DFT results

When K₂N₂Rh (space group #164) is calculated with r2SCAN meta-GGA, the plasma frequency is 4.60 eV, the rms Fermi velocity is 9.52 ×10⁵ m/s, the resistivity times mean free path is 22.1 ×10⁻¹⁶ Ω m², the lowest plasma frequency is 0.61 eV, the highest plasma frequency is 7.93 eV and the resistivity times mean free path along best axis is 7.45 ×10⁻¹⁶ Ω m². We ran r²SCAN+rVV10 on Cu(111) on MgAl2O4(001) (spinel structure) (remark: this method failed a lab check: a work of adhesion's change between two substrates) and found that its work of separation is 0.72 J/m², its work of adhesion (at most twice the metal's surface energy) is 0.72 J/m² and its contact angle is 128 degrees. When La2RhZnC (space group P4/mmm) is calculated with vdW-DF2, the energy of formation is -0.51 eV/atom. We ran HSE06 hybrid DFT on AuRbTe (space group #194) and found that its theoretical band gap is 0.00 eV. We ran DFT (PBEsol) on YNbO4 (space group I41/amd) and found that its lowest optical phonon at the zone centre (negative if imaginary) is 83.02 cm⁻¹, its mean electronic relative permittivity is 4.085, its long-wavelength refractive index (mean over directions) is 2.021 and its birefringence (extraordinary less ordinary index) is 0.163. When Br₂NiPtS₂ (space group #164) is calculated with r²SCAN+rVV10, the largest atomic moment is 1.52 μB, the magnetisation is 0.00 T and the lead of parallel spins over the best other order is -2 meV per magnetic atom. When O₈Si₃Ti (space group #47) is calculated with r2SCAN meta-GGA, the density is 4.245 g/cm³, the mean distance to the nearest neighbour is 1.784 Å, the lattice constant a is 2.724 Å, the lattice constant b is 6.098 Å, the lattice constant c is 6.125 Å and the mean distance from the Ti site to its 6 nearest neighbours is 1.902 Å. We ran r2SCAN meta-GGA on Ge₂Hf₅Si₂ (space group #62) and found that its net moment is 0.00 μB/atom. When AuPd₈Zn₂ (space group #12) is calculated with r2SCAN meta-GGA, the states at the Fermi level per eV per atom of its element (Pd 4d) is 0.80, the states at the Fermi level per eV per atom of its element (Au 5d) is 0.23 and the states at the Fermi level per eV per atom of its element (Zn 3d) is 0.007. We ran r²SCAN+U on CrO₃V (space group #1) and found that its hole mass (at 20° from c) is 7.2 m_e and its hole mass (at 20° from a) is 14 m_e. We ran r²SCAN+rVV10 shifted to the HSE06 gap on Ac₂Br₂Pb (space group #166) and found that its refractive index at 589 nm (across c) is 2.49 and its refractive index at 589 nm (along c) is 3.41. We ran r2SCAN meta-GGA on PtZn on β-Ga2O3(010) and found that its interface energy is 1.83 J/m².